Computed values

crystal & space group & case & theory & remark & static dielectric constant & experimental value \\
\hline
Ag$_{2}$GeTeS$_{2}$ & Imm2, #44 & - & r²SCAN and r²SCAN+rVV10 & - & 12.2 & - \\
HgGaAlS$_{3}$Se & P1, #1 & -3% biaxial strain in the (010) plane & PBEsol & - & 11.4 & - \\
CaGd$_{2}$O$_{4}$ & Pnma, #62 & - & r²SCAN, with HSE06's ε∞ & - & 25.7 & - \\
SrB$_{2}$O$_{4}$ & C2, #5 & - & r2SCAN & - & 6.4 & - \\
LiAgS & Pmn2$_{1}$, #31 & - & r2SCAN & - & 12.5 & - \\
Sb$_{2}$Te$_{5}$ & C2/m, #12 & - & r²SCAN and r²SCAN+rVV10 & - & 41.8 & - \\
alpha-SnSe & Pnma, #62 & - & revPBE & - & 27.0 & static permittivity 45 (orthorhombic, distorted NaCl) \\
SrGe2O5 & C2/c & - & r2SCAN & - & 12.2 & - \\
ZnCN$_{2}$ & I$\bar{4}$2d, #122 & - & r2SCAN & - & 6.7 & - \\
ScAgMo2O8 & I-4m2 & at 7.5 GPa & r2SCAN & doubtful & 13.1 & - \\
SnSe2 & Fd-3m & - & r²SCAN and r²SCAN+rVV10 & - & 15.2 & SnSe2 (P-3m1): static permittivity 10 (along c, infrared reflectivity) \\
ZnNiP$_{2}$O$_{7}$ & P2$_{1}$/c, #14 & - & r²SCAN+U and HSE06 & - & 7.5 & - \\